DFT results

Formula	Space group	Theory	Result
BaI2(001)/rhombohedral Al2O3(01-12) heterostructure, lattice match 2	-	r2SCAN+rVV10 with HSE06 band edges	valence offset (film less substrate) 1.96 eV; conduction offset (film less substrate) -2.34 eV
W-Ni-Pd compound WNi4Pd3	I4/mmm	r²SCAN	energy of formation 0.03 eV/atom
SrLaFeSnO6	Pc	r2SCAN+U	elastic constant (C46) 3.7 GPa
Mn3Pd4Al	I4/mmm	r²SCAN	mean Bader basin volume (Mn) 11.5 Å³; mean Bader basin volume (Pd) 18.9 Å³; mean Bader basin volume (Al) 7.4 Å³